Simulation summary

Calculations on Ag5AsSe6 (C2/m) with r2SCAN meta-GGA yield a unscreened plasma energy of free electrons of 3.47 eV, a least unscreened plasma energy over polarisations of 3.17 eV, a lowest plasmon of 2.02 eV, a width of clear window above plasmon of 0.00 eV, a sunlight absorbed by an opaque piece of 43 % and a daylight through a 10 nm film of 48 %.
With r2SCAN meta-GGA, we obtain for Y9Mg5Pt4 (P4/mmm) a unscreened plasma energy of free electrons of 2.66 eV, a least unscreened plasma energy over polarisations of 2.30 eV, a lowest plasmon of 11.88 eV, a plasmonic quality −ε1/ε2 at 633 nm of 0.26, a sunlight absorbed by an opaque piece of 42 % and a daylight through a 10 nm film of 34 %.
With r2SCAN meta-GGA, we obtain for Fe2CoZnN (P4/mmm) a unscreened plasma energy of free electrons of 3.67 eV, a least unscreened plasma energy over polarisations of 3.25 eV, a lowest plasmon of 14.58 eV, a sunlight absorbed by an opaque piece of 49 %, a daylight through a 10 nm film of 28 % and a width of hyperbolic range of 0.00 eV.
With r2SCAN meta-GGA, we obtain for AgCu8Se6 (R-3) a unscreened plasma energy of free electrons of 2.47 eV, a least unscreened plasma energy over polarisations of 1.57 eV, a lowest plasmon of 16.29 eV, a sunlight absorbed by an opaque piece of 67 %, a daylight through a 10 nm film of 62 % and a width of hyperbolic range of 0.00 eV.
Calculations on BiZr2O2 (I4/mmm) with r2SCAN meta-GGA yield a unscreened plasma energy of free electrons of 2.89 eV, a least unscreened plasma energy over polarisations of 1.83 eV, a lowest plasmon of 6.64 eV, an interband onset of 0.39 eV, a sunlight absorbed by an opaque piece of 59 % and a daylight through a 10 nm film of 38 %.
Calculations on Co4Ga (I4/m) with r2SCAN meta-GGA yield a unscreened plasma energy of free electrons of 6.59 eV, a least unscreened plasma energy over polarisations of 6.49 eV, a lowest plasmon of 18.35 eV, a plasmonic quality −ε1/ε2 at 633 nm of 0.52, a sunlight absorbed by an opaque piece of 32 % and a daylight through a 10 nm film of 26 %.
Calculations on Sc2Pd4In3 (P-3m1) with r2SCAN meta-GGA yield a unscreened plasma energy of free electrons of 4.56 eV, a least unscreened plasma energy over polarisations of 3.69 eV, a lowest plasmon of 11.93 eV, a plasmonic quality −ε1/ε2 at 633 nm of 0.18, a sunlight absorbed by an opaque piece of 43 % and a daylight through a 10 nm film of 38 %.
Calculations on CuAl (P2_12_12_1) with r2SCAN meta-GGA yield a unscreened plasma energy of free electrons of 3.80 eV, a least unscreened plasma energy over polarisations of 3.54 eV, a lowest plasmon of 16.33 eV, a plasmonic quality −ε1/ε2 at 633 nm of 0.50, a sunlight absorbed by an opaque piece of 27 % and a daylight through a 10 nm film of 10 %.
With r2SCAN meta-GGA, we obtain for La3Pt8Cu (R3m) a unscreened plasma energy of free electrons of 3.48 eV, a least unscreened plasma energy over polarisations of 3.37 eV, a lowest plasmon of 10.94 eV, a sunlight absorbed by an opaque piece of 43 %, a daylight through a 10 nm film of 20 % and a width of hyperbolic range of 0.00 eV.
With r2SCAN meta-GGA, we obtain for MoPt2Ge2Si (Pmc21) a unscreened plasma energy of free electrons of 3.43 eV, a least unscreened plasma energy over polarisations of 2.49 eV, a lowest plasmon of 20.29 eV, a sunlight absorbed by an opaque piece of 52 %, a daylight through a 10 nm film of 25 % and a width of hyperbolic range of 0.00 eV.
With r2SCAN meta-GGA, we obtain for PtAu2Ga2Sn2 (C2/m) a unscreened plasma energy of free electrons of 6.16 eV, a least unscreened plasma energy over polarisations of 4.71 eV, a lowest plasmon of 12.30 eV, a plasmonic quality −ε1/ε2 at 633 nm of 0.53, a sunlight absorbed by an opaque piece of 29 % and a daylight through a 10 nm film of 20 %.
Calculations on W4Cr (I4/m) with r2SCAN meta-GGA yield a unscreened plasma energy of free electrons of 6.52 eV, a least unscreened plasma energy over polarisations of 6.44 eV, a lowest plasmon of 10.77 eV, a sunlight absorbed by an opaque piece of 38 %, a daylight through a 10 nm film of 16 % and a width of hyperbolic range of 0.00 eV.
With r2SCAN meta-GGA, we obtain for Hf2NiSi3 (Fmmm) a unscreened plasma energy of free electrons of 2.62 eV, a least unscreened plasma energy over polarisations of 2.34 eV, a lowest plasmon of 18.74 eV, a sunlight absorbed by an opaque piece of 46 %, a daylight through a 10 nm film of 20 % and a width of hyperbolic range of 0.00 eV.
Calculations on Zr2Pt9Au (P4/mmm) with r2SCAN meta-GGA yield a unscreened plasma energy of free electrons of 4.33 eV, a least unscreened plasma energy over polarisations of 3.42 eV, a sunlight absorbed by an opaque piece of 39 %, a daylight through a 10 nm film of 11 %, a width of hyperbolic range of 0.00 eV and a mean interband ε2 from 800 to 2500 nm of 31.
With r2SCAN meta-GGA, we obtain for Sc2MgAg2Au2In (P-4m2) a unscreened plasma energy of free electrons of 4.81 eV, a least unscreened plasma energy over polarisations of 4.72 eV, a lowest plasmon of 11.49 eV, a plasmonic quality −ε1/ε2 at 633 nm of 0.57, a sunlight absorbed by an opaque piece of 39 % and a daylight through a 10 nm film of 40 %.
Calculations on CaLaPd2Ge4 (Amm2) with r2SCAN meta-GGA yield a unscreened plasma energy of free electrons of 4.71 eV, a least unscreened plasma energy over polarisations of 2.94 eV, a lowest plasmon of 13.22 eV, a plasmonic quality −ε1/ε2 at 633 nm of 0.03, a sunlight absorbed by an opaque piece of 43 % and a daylight through a 10 nm film of 34 %.